PBEsol+DMFT gives Au2CoSn [Fm-3m, #225] (remark: not the ground state) a Sommerfeld coefficient of 190.00 mJ/(mol K²).

r2SCAN+U predicts that FeRuO4 [I41md, #109] has a constant-volume heat capacity at 50 K of 10.2 J/(mol K), a constant-volume heat capacity at 100 K of 38.4 J/(mol K), a constant-volume heat capacity at 200 K of 85.8 J/(mol K), a constant-volume heat capacity at 298 K of 111.6 J/(mol K), a constant-volume heat capacity at 600 K of 138.0 J/(mol K) and a constant-volume heat capacity at 1000 K of 145.2 J/(mol K).

r2SCAN gives Ti4AuPN2 [P-6m2, #187] a formation energy relative to the convex hull of 81 meV/atom, a cohesive energy of 5.78 eV atom⁻¹, a N(EF) of 0.29 per eV per atom, a Sommerfeld constant without mass enhancement of 5.52 mJ/(mol K²), a crystallographic density Dx of 7.29 g/cm^3 and a DFT+SOC formation energy of -1.396 eV atom⁻¹.

PET-OMAD-S (machine-learned potential) predicts that TaPtGa [F-43m, #216] has a lowest Γ-point phonon frequency excluding acoustic modes (imaginary reported as negative) of 175.4 cm⁻¹, an average linear thermal expansion coefficient at room temperature of 6.886 10⁻⁶/K, a mean Gruneisen parameter ⟨γ⟩ (300 K) of 1.728, an isobaric heat capacity Cp at room temperature of 71.94 J/(mol K) and an entropy at 298.15 K of 103.71 J/(mol K).

PBEsol+DMFT gives Pd5AuIn4 [P4/mmm] (+1% biaxial strain in the (100) plane) a Sommerfeld coefficient of 8.20 mJ/(mol K²).

r2SCAN gives Y2AuGa [Amm2] a formation energy relative to the convex hull of 32 meV/atom, a cohesive energy of 4.45 eV atom⁻¹, a N(EF) of 0.58 per eV per atom, a Sommerfeld constant without mass enhancement of 5.44 mJ/(mol K²), a crystallographic density Dx of 7.74 g/cm^3 and a DFT+SOC formation energy of -0.850 eV atom⁻¹.

r2SCAN gives Co3Ni2Ir2 [C2/m] a formation energy relative to the convex hull of 37 meV/atom, a cohesive energy of 5.37 eV atom⁻¹, a N(EF) of 0.74 per eV per atom, a Sommerfeld constant without mass enhancement of 12.25 mJ/(mol K²), a crystallographic density Dx of 13.44 g/cm^3 and a DFT+SOC formation energy of 0.016 eV atom⁻¹.

PBEsol+DMFT gives TaFeNiAl [F-43m, #216] a Sommerfeld coefficient of 12.752 mJ/(mol K²).